When Al8IrRh7 in P4/mmm is calculated with derived from r²SCAN and from the RPA on formation and cohesion (on r²SCAN's orbitals), the RPA heat of formation per unit volume is 13.21 kJ/cm³.